Calculated properties

## Li7VF9 in Cm
r2SCAN+U results
density: 2.92 g/cm³
energy above competing phases: 49 meV/atom

## Li3YBi2Se2S4 in C2/m
r2SCAN+D4 results
density: 5.17 g/cm³
energy above competing phases: 7 meV/atom

## Mg6Zr4As5Se5 in P-3m1
LDA results
density: 5.43 g/cm³
states at Fermi level: 0.29 per eV per atom

## Sc2NiAl4Si2 in I4/mmm
r²SCAN results
density: 3.51 g/cm³
cohesive energy: 4.64 eV/atom
states at Fermi level: 0.32 per eV per atom

## alpha-Mg3Bi2 in P-3m1
r2SCAN+rVV10 results
density: 5.91 g/cm³
energy above competing phases: -75 meV/atom
cohesive energy: 2.42 eV/atom
observed: density 5.94 g/cm³ (hexagonal)

## GaTaO4 in I41md
r2SCAN+rVV10 results
density: 8.08 g/cm³
energy above competing phases: 43 meV/atom
cohesive energy: 6.50 eV/atom

## TlYSe2 in P63/mmc
r2SCAN+rVV10 results
density: 6.56 g/cm³
energy above competing phases: -54 meV/atom
cohesive energy: 4.63 eV/atom
observed: TlYSe2 (monoclinic): density 6.34 g/cm³ (X-ray)

## RaCaRh2H6 in P4/mmm
r²SCAN results
density: 7.10 g/cm³
cohesive energy: 3.35 eV/atom
states at Fermi level: 0.187 per eV per atom

## elpasolite Cs2NaScCl6
r2SCAN+rVV10 results
density: 3.22 g/cm³
energy above competing phases: -29 meV/atom
cohesive energy: 3.96 eV/atom

## SmRhO3 in Pnma
r²SCAN results
density: 8.44 g/cm³
energy above competing phases: -64 meV/atom

## Mn6Sb2Se3 in R3m
r2SCAN+rVV10 results
density: 5.97 g/cm³
energy above competing phases: 121 meV/atom
cohesive energy: 3.61 eV/atom
states at Fermi level: 0.35 per eV per atom

## Sr3ZnTiN4 in P4/nmm
r²SCAN results
density: 4.69 g/cm³
energy above competing phases: 1 meV/atom
cohesive energy: 4.53 eV/atom

## ThSnSb in P4/nmm
r2SCAN+rVV10 results
density: 8.95 g/cm³
energy above competing phases: 31 meV/atom
cohesive energy: 4.98 eV/atom
states at Fermi level: 0.60 per eV per atom

## DyNi4B4 in R-3m, no spin
GGA-PBE results
density: 8.14 g/cm³
states at Fermi level: 0.32 per eV per atom

## LuCuTe2 in P2/m
r2SCAN+rVV10 results
density: 7.71 g/cm³
energy above competing phases: 34 meV/atom
cohesive energy: 4.39 eV/atom

## Tl2BaTiSe4 in I-42m
r²SCAN results
density: 6.16 g/cm³
cohesive energy: 3.88 eV/atom